Calculated properties

With r²SCAN, we obtain for Ca2Rh3Au [R-3m] an energy above hull of 1 meV/atom, a cohesive energy of 4.51 eV/atom, a states at Fermi level of 0.59 per eV per atom, an unenhanced Sommerfeld coefficient of 8.28 mJ/(mol K²), a density of 8.83 g/cm³ and a formation energy with spin-orbit coupling of -0.536 eV/atom. Calculations on V4GaC2 [Cmcm] with r²SCAN yield an energy above hull of 51 meV/atom, a cohesive energy of 5.78 eV/atom, a states at Fermi level of 0.55 per eV per atom, an unenhanced Sommerfeld coefficient of 9.10 mJ/(mol K²) and a density of 6.31 g/cm³. With r²SCAN, we obtain for Zr2MnRh [P4/mmm] an energy above hull of 108 meV/atom, a cohesive energy of 5.41 eV/atom, a states at Fermi level of 0.92 per eV per atom, an unenhanced Sommerfeld coefficient of 8.64 mJ/(mol K²) and a density of 7.92 g/cm³. With r²SCAN, we obtain for Sr3Pd4P4 [Pmmm] an energy above hull of 0.0 meV/atom, a cohesive energy of 4.26 eV/atom, a states at Fermi level of 0.26 per eV per atom, an unenhanced Sommerfeld coefficient of 6.7 mJ/(mol K²) and a density of 6.19 g/cm³. Calculations on ThNiAl4Si2 [P4/mmm] with r²SCAN yield an energy above hull of 1 meV/atom, a cohesive energy of 4.73 eV/atom, a states at Fermi level of 0.44 per eV per atom, an unenhanced Sommerfeld coefficient of 8.32 mJ/(mol K²), a density of 5.51 g/cm³ and a formation energy with spin-orbit coupling of -0.439 eV/atom. Calculations on VPt8Zn2 [C2/m] with r²SCAN yield an energy above hull of 78 meV/atom, a cohesive energy of 5.23 eV/atom, a states at Fermi level of 0.84 per eV per atom, an unenhanced Sommerfeld coefficient of 21.8 mJ/(mol K²), a density of 17.79 g/cm³ and a formation energy with spin-orbit coupling of -0.389 eV/atom. Calculations on MgZr2Mo [P4/mmm] with r²SCAN yield an energy above hull of 51 meV/atom, a cohesive energy of 4.69 eV/atom, a states at Fermi level of 0.89 per eV per atom, an unenhanced Sommerfeld coefficient of 8.36 mJ/(mol K²) and a density of 6.08 g/cm³. Calculations on Ca2IrZn6 [P-3m1] with r²SCAN yield an energy above hull of 22 meV/atom, a cohesive energy of 2.57 eV/atom, a states at Fermi level of 0.34 per eV per atom, an unenhanced Sommerfeld coefficient of 7.20 mJ/(mol K²), a density of 6.91 g/cm³ and a formation energy with spin-orbit coupling of -0.330 eV/atom. With r²SCAN, we obtain for LaIn3 [P63/mmc] an energy above hull of 0.0 meV/atom, a cohesive energy of 3.38 eV/atom, a states at Fermi level of 0.35 per eV per atom, an unenhanced Sommerfeld coefficient of 3.32 mJ/(mol K²) and a density of 7.44 g/cm³. Experimentally, LaIn3 (AuCu3 type, Pm-3m) has a Sommerfeld coefficient of 6.28 mJ/(mol K²). With r²SCAN, we obtain for MgFeRh4Al2 [P4/mmm] an energy above hull of 0.0 meV/atom, a cohesive energy of 5.25 eV/atom, a states at Fermi level of 0.16 per eV per atom, an unenhanced Sommerfeld coefficient of 3.04 mJ/(mol K²) and a density of 8.38 g/cm³. With r²SCAN, we obtain for Ti4V2In3C3 [C2/c] an energy above hull of 0.0 meV/atom, a cohesive energy of 5.52 eV/atom, a states at Fermi level of 0.46 per eV per atom, an unenhanced Sommerfeld coefficient of 13.1 mJ/(mol K²) and a density of 6.49 g/cm³. Calculations on YPtGeSi [Cmcm] with r²SCAN yield an energy above hull of 0.0 meV/atom, a cohesive energy of 5.60 eV/atom, a states at Fermi level of 0.26 per eV per atom, an unenhanced Sommerfeld coefficient of 2.44 mJ/(mol K²), a density of 8.50 g/cm³ and a formation energy with spin-orbit coupling of -1.006 eV/atom. Calculations on YAu3In [Pmmn] with r²SCAN yield an energy above hull of 73 meV/atom, a cohesive energy of 3.97 eV/atom, a states at Fermi level of 0.36 per eV per atom, an unenhanced Sommerfeld coefficient of 4.25 mJ/(mol K²), a density of 12.53 g/cm³ and a formation energy with spin-orbit coupling of -0.623 eV/atom. With r²SCAN, we obtain for Hf2Co3Zn2 [C2/m] an energy above hull of 28 meV/atom, a cohesive energy of 4.51 eV/atom, a states at Fermi level of 0.24 per eV per atom, an unenhanced Sommerfeld coefficient of 3.92 mJ/(mol K²), a density of 10.93 g/cm³ and a formation energy with spin-orbit coupling of -0.248 eV/atom. Calculations on CaMg3 [Fm-3m] with r²SCAN yield an energy above hull of 44 meV/atom, a cohesive energy of 1.86 eV/atom, a states at Fermi level of 0.46 per eV per atom, an unenhanced Sommerfeld coefficient of 4.36 mJ/(mol K²) and a density of 1.81 g/cm³. With r2SCAN+rVV10, we obtain for HfTi2Te6 [P-31m] an energy above hull of 10 meV/atom, a cohesive energy of 4.38 eV/atom, a states at Fermi level of 0.37 per eV per atom, an unenhanced Sommerfeld coefficient of 7.74 mJ/(mol K²), a density of 6.74 g/cm³ and a formation energy with spin-orbit coupling of -0.867 eV/atom. With r²SCAN, we obtain for Na2AgNpS4 [P2/m] an energy above hull of 77 meV/atom, a cohesive energy of 3.91 eV/atom, a states at Fermi level of 0.19 per eV per atom, an unenhanced Sommerfeld coefficient of 3.68 mJ/(mol K²), a density of 4.97 g/cm³ and a formation energy with spin-orbit coupling of -1.256 eV/atom. With r²SCAN, we obtain for Y2Fe9Al8 [R-3m] an energy above hull of 11 meV/atom, a cohesive energy of 4.47 eV/atom, a states at Fermi level of 0.38 per eV per atom, an unenhanced Sommerfeld coefficient of 16.9 mJ/(mol K²) and a density of 5.37 g/cm³. Calculations on PdPt3Ga [Cmcm] with r²SCAN yield an energy above hull of 38 meV/atom, a cohesive energy of 5.15 eV/atom, a states at Fermi level of 0.71 per eV per atom, an unenhanced Sommerfeld coefficient of 8.40 mJ/(mol K²), a density of 16.94 g/cm³ and a formation energy with spin-orbit coupling of -0.338 eV/atom. With r²SCAN, we obtain for Ni4Pt7 [P-1] an energy above hull of 41 meV/atom, a cohesive energy of 5.39 eV/atom, a states at Fermi level of 0.83 per eV per atom, an unenhanced Sommerfeld coefficient of 21.7 mJ/(mol K²), a density of 17.36 g/cm³ and a formation energy with spin-orbit coupling of -0.075 eV/atom. With r²SCAN, we obtain for Hf4Ru5In [P4/mmm] an energy above hull of 12 meV/atom, a cohesive energy of 6.67 eV/atom, a states at Fermi level of 0.21 per eV per atom, an unenhanced Sommerfeld coefficient of 4.8 mJ/(mol K²), a density of 13.21 g/cm³ and a formation energy with spin-orbit coupling of -0.747 eV/atom. Calculations on Lu6Mn23 [Fm-3m] with r²SCAN yield an energy above hull of 0.0 meV/atom, a cohesive energy of 3.57 eV/atom, a states at Fermi level of 0.47 per eV per atom, an unenhanced Sommerfeld coefficient of 32.2 mJ/(mol K²) and a density of 7.80 g/cm³. With r²SCAN, we obtain for Ba6In5 [Immm] an energy above hull of 51 meV/atom, a cohesive energy of 2.69 eV/atom, a states at Fermi level of 0.41 per eV per atom, an unenhanced Sommerfeld coefficient of 10.6 mJ/(mol K²) and a density of 5.01 g/cm³. With r²SCAN, we obtain for Ti5MoIn2 [I4/mmm] an energy above hull of 22 meV/atom, a cohesive energy of 4.45 eV/atom, a states at Fermi level of 0.59 per eV per atom, an unenhanced Sommerfeld coefficient of 11.20 mJ/(mol K²) and a density of 6.60 g/cm³. With r²SCAN, we obtain for LaAs2 [I41/amd] an energy above hull of 87 meV/atom, a cohesive energy of 4.37 eV/atom, a states at Fermi level of 0.29 per eV per atom, an unenhanced Sommerfeld coefficient of 2.07 mJ/(mol K²) and a density of 6.44 g/cm³. As measured, LaAs2 (high-temperature LaAs2 type (above 750 C), C2/c) has a density of 6.389 g/cm³ (B2/b setting, gamma = 135.16 deg, X-ray diffraction). With r²SCAN, we obtain for Heusler TbPd2Sn (remark: 4f levels left out) an energy above hull of 22 meV/atom, a states at Fermi level of 0.48 per eV per atom, an unenhanced Sommerfeld coefficient of 4.56 mJ/(mol K²), a density of 10.57 g/cm³ and a formation energy with spin-orbit coupling of -0.894 eV/atom. With r²SCAN, we obtain for Mn3FeAs4 [P2/m] an energy above hull of 29 meV/atom, a cohesive energy of 3.56 eV/atom, a states at Fermi level of 0.42 per eV per atom, an unenhanced Sommerfeld coefficient of 7.92 mJ/(mol K²) and a density of 6.45 g/cm³. Calculations on Ca2Ga7Al [P-4m2] with r²SCAN yield an energy above hull of 6 meV/atom, a cohesive energy of 3.18 eV/atom, a states at Fermi level of 0.20 per eV per atom, an unenhanced Sommerfeld coefficient of 4.8 mJ/(mol K²) and a density of 4.99 g/cm³. Calculations on HfZrMnRh [P4mm] with r²SCAN yield an energy above hull of 50 meV/atom, a cohesive energy of 5.67 eV/atom, a states at Fermi level of 0.21 per eV per atom, an unenhanced Sommerfeld coefficient of 2.00 mJ/(mol K²), a density of 10.75 g/cm³ and a formation energy with spin-orbit coupling of -0.492 eV/atom. With r²SCAN, we obtain for Ti3Pd4As4 [Pm] an energy above hull of 2 meV/atom, a cohesive energy of 4.55 eV/atom, a states at Fermi level of 0.19 per eV per atom, an unenhanced Sommerfeld coefficient of 5.0 mJ/(mol K²) and a density of 7.86 g/cm³. With r²SCAN, we obtain for Sc2Rh4InGa [P4/mmm] an energy above hull of 10 meV/atom, a cohesive energy of 5.35 eV/atom, a states at Fermi level of 0.14 per eV per atom, an unenhanced Sommerfeld coefficient of 2.72 mJ/(mol K²) and a density of 9.16 g/cm³. Calculations on Zr2AgGa [Fm-3m] with r²SCAN yield an energy above hull of 112 meV/atom, a cohesive energy of 4.58 eV/atom, a states at Fermi level of 0.24 per eV per atom, an unenhanced Sommerfeld coefficient of 2.28 mJ/(mol K²) and a density of 7.69 g/cm³.